Simulation summary

In1 Pt3 Rh1 (space group Cmcm) by GGA-PBEsol => volume of the unit cell (20 atoms) 309.2 Å³
Ba1 S3 Se1 (space group Pnma) by r2SCAN+rVV10 => unit-cell volume 527.2 Å³, number of formula units Z 4, volume per atom 26.36 Å³
Co3Ga2 (space group P4/mmm) by GGA-PBEsol => unit-cell volume 112.9 Å³, number of atoms in the cell 10, volume per atom 11.29 Å³
C8 Nb3 Si5 (space group P3m1) by r²SCAN => unit cell volume 189.4 Å³, number of atoms in the cell 16
Au2 Ba6 Ir1 Pd1 (space group R3) by r²SCAN => unit cell volume (hexagonal axes) 1232 Å³, number of formula units Z 3
Ga4 P1 Sb3 (space group P-43m) by GGA-PBE => unit cell volume (8 atoms) 220.7 Å³
As2 C5 Hf4 Ti4 (space group Pmma) by r²SCAN => volume of the unit cell (Z = 2) 411.6 Å³
Al1 Ba1 Ga3 (space group I4mm) by LDA => unit cell volume (Z = 2) 214.4 Å³, volume per atom 21.44 Å³
LiInTaNbN4 (space group F222) by SevenNet-0 (machine-learned potential) => unit cell volume (Z = 4) 352.2 Å³
As2 Cd2 Sr1 (space group P-3m1) by optB88-vdW => cell volume 131.3 Å³, number of atoms in the cell 5
As1 Ga3 P2 (space group Cm) by GGA-PBEsol => volume of the unit cell 501.8 Å³, number of formula units Z 4, volume per atom 20.91 Å³
hexagonal close-packed aluminum by EAM (force field) => unit cell volume 34.11 Å³, number of atoms in the cell 2, volume per atom 17.06 Å³